First-principles data

- Zr3C4 [No. 71]: PET-OMat-S (machine-learned potential) ΔH_f -0.16 eV/atom
- Ti3Ta2NbRu6 [No. 107]: DFT-PBEsol density of states within about 0.4 eV of the Fermi energy 1.104 states/eV per atom
- Ag8TiSe6 [No. 31]: DFT-r2SCAN ΔH_f -0.35 eV/atom
- LaRuRhSi2 [No. 119]: DFT-r2SCAN (remark: metallic, and in good metals electrons carry most of the heat) Pugh's ratio B/G 1.49, longitudinal speed of sound 5.77 km/s, transverse speed of sound 3.44 km/s, average elastic wave velocity v_m 3.80 km/s, Θ_D 434 K, κ_min 1.0 W m⁻¹ K⁻¹
- Ga2TiO4Se [No. 72]: r²SCAN+U+rVV10 density ρ 5.17 g/cm3, energy relative to the most stable decomposition products 53 meV atom⁻¹, density of states at the Fermi level 0.03 per eV per atom
- Cu2HgGeTe3S [Cm], (110) surface, ending in Hg over Te: r²SCAN+rVV10 work function φ 4.87 eV
- Pd3Ni3Sn2 [No. 47], neutral vacancy on the Pd sublattice (next to 6 Ni, 2 Pd and 4 Sn), 32-atom supercell: GAM density of states within about 0.4 eV of the Fermi energy 0.770 states/eV per atom
- NaLiS [No. 129], T = 300 K: DFT-r2SCAN phononic part of the thermal conductivity for heat flow along the crystallographic a axis 4.6 W m⁻¹ K⁻¹, κ_L along b 4.6 W m⁻¹ K⁻¹, κ_lat (c axis) 3.8 W m⁻¹ K⁻¹
- Ba4Gd2Cd3S10 [No. 36]: DFT-HSE06 theoretical direct band gap 2.83 eV
- 2H-AlP: DFT-r2SCAN density ρ 2.34 g/cm3, energy relative to the most stable decomposition products 5 meV atom⁻¹, energy of cohesion 4.23 eV/atom [experiment: AlP (F-43m): cohesive energy = 4.26 eV per atom; AlP (zincblende, F-43m): density = 2.38 g/cm³]
- SrAl2Se4 [No. 66]: r²SCAN+rVV10 modulus of elasticity in shear 23.0 GPa, elastic modulus (E) 57.0 GPa, Poisson's ratio σ 0.24, density ρ 4.09 g/cm3, K 35.6 GPa, A^U 0.48
- HfTi4Al [No. 65]: DFT-r2SCAN absorptive part of the interband relative permittivity at 3 eV 18, absorptive part of the interband relative permittivity at 5 eV 6.8
- TmSI [No. 59]: r²SCAN+rVV10 (remark: 4f levels left out) theoretical direct band gap 2.92 eV, theoretical SOC-corrected band gap 2.73 eV, theoretical smallest direct gap including spin–orbit coupling (SOC) 2.73 eV
- Mg2ZnSb2 [No. 156]: DFT-r2SCAN wavenumber of the highest-lying longitudinal polar phonon 276 cm⁻¹
- CaIrZn11 [No. 12]: DFT-r2SCAN volume-normalised absorption cross-section of a small spherical particle in water over 400–700 nm 15 μm²/μm³, volume-normalised absorption cross-section of a small spherical particle in water over 700–1350 nm 3.2 μm²/μm³
- Cs2CuI2Br4 [No. 139]: r²SCAN+rVV10 shifted to the HSE06 gap RI at 589 nm (polarization ⊥ c) 2.40, index of refraction along c at a wavelength of 589 nm 2.76
- AgZn3GaS5 [No. 1]: DFT-r2SCAN (remark: signs depend on the cell's orientation) piezoelectric stress coefficient e21 0.01 C/m2, piezoelectric stress coefficient e22 0.00 C/m2, piezoelectric stress coefficient e23 0.00 C/m2, piezoelectric stress coefficient e24 -0.01 C/m2, piezoelectric stress coefficient e25 0.00 C/m2, piezoelectric stress coefficient e26 0.11 C/m2
- Sr2YFe3O8 [No. 123]: r²SCAN+U (remark: without LO-TO splitting) highest-frequency Γ mode without LO–TO splitting 723 cm⁻¹
- BiVSbO6 [No. 15]: r²SCAN+U T_Curie 2.1 K, magnetic transition temperature (MFA) 3.1 K, θ_CW 3.1 K, bandwidth of the spin-wave dispersion 2.6 meV, magnon stiffness 4.5 meV Å², exchange stiffness 0.02 pJ/m
- YHfPt2 [P21/m]: DFT-r2SCAN spectral reflectance R(λ) at 450 nm 42 %, spectral reflectance R(λ) at 550 nm 56 %, spectral reflectance R(λ) at 633 nm 59 %, spectral reflectance R(λ) at 650 nm 58 %
- hexagonal WS2(0001)/cubic PbTiO3(100) stack: r²SCAN+rVV10 with HSE06 band edges valence band offset ΔE_v (positive if lower in PbTiO3) 0.70 eV, conduction band offset ΔE_c (positive if lower in PbTiO3) -0.50 eV
- Sr3Mg3Al8 [Immm]: DFT-r2SCAN distance between nearest aluminum atoms 2.70 angstrom, Mg–Al nearest-neighbor distance 2.84 angstrom, distance between nearest magnesium atoms 3.11 angstrom, Sr–Al nearest-neighbor distance 3.30 angstrom
- Nb9VO25 [I-4], Nb vacancy, site 8g at 0.12 0.68 0.99: r²SCAN with HSE06 band edges (remark: By its imaginary polar vibration the perfect crystal would distort at 0 K, and these numbers are for the undistorted form) ZPL energy for hole capture by the +1 charge state 1.76 eV, reorganization energy for hole capture by the q = +1 defect 1.06 eV, vertical emission energy for radiative hole capture by the +1 state 0.69 eV, spectral width of the emission at T = 300 K (h⁺ capture, initial q = +1) 0.67 eV
- CaYPd2 [No. 123]: DFT-r2SCAN width of the hyperbolic region 0.00 eV, average imaginary part of the interband relative permittivity (800–2500 nm) 21
- TaRh2Zn [No. 139]: DFT-r2SCAN electric field gradient V_zz at Ta -3.51 ×10²¹ V/m², η of the EFG at Ta 0.00, magnitude of the Ta quadrupole coupling constant 269 MHz, highest-frequency Ta NQR line 57.6 MHz, electric field gradient V_zz at Rh 2.58 ×10²¹ V/m², η of the EFG at Rh 0.00
- K2AlF5 [No. 123]: DFT-r2SCAN maximum phonon wavenumber 703 cm⁻¹, maximum ω_LO(Γ) 702 cm⁻¹, first moment of the normalized phonon density of states 277 cm⁻¹, Debye temperature from the mean phonon frequency 532 K, largest gap in the vibrational density of states (VDOS) 14 cm⁻¹, vibrational zero-point energy 51.5 meV atom⁻¹
- Ag2AuF [No. 160]: DFT-r2SCAN volume-normalised absorption cross-section of a small spherical particle in water over 400–700 nm 40 μm²/μm³, volume-normalised absorption cross-section of a small spherical particle in water over 700–1350 nm 1.1 μm²/μm³
- Ba2SrO3 [No. 164], T = 300 K: DFT-r2SCAN third- to second-order force ratio F_3/F_2 in percent at classical thermal displacements 17, percentage of the inverse lifetime of heat-carrying phonons due to four-phonon collisions 12, percentage contribution of tunneling to thermal conductivity 10
- K2Al2Sb2O7 [P-3m1]: DFT-r2SCAN high-frequency relative permittivity 3.01, ionic dielectric constant ε_ion 4.09, refraction index 1.73, birefringence magnitude 0.106, reflectivity below the band gap 0.072, α_e 21.3 Å³ per formula unit
- Heusler TaNi2Al, +1% (001) biaxial strain: WC density of states within about 0.2 eV of the Fermi energy 0.589 states/eV per atom, mean carrier speed at the Fermi energy 3.554 10⁵ m/s, total energy per atom referenced to zero strain 1.256 meV atom⁻¹, direction-averaged in-plane stress σ_ip (positive for tension) 1.507 GPa
- La3S4Br [No. 62]: r²SCAN+rVV10 V/N 25.8 Å³ per atom
- Al4MnCu [P4/mmm], on the lattice of Ti4MnCu: DFT-HSE06 magnetic moment per atom 0.53 Bohr magnetons per atom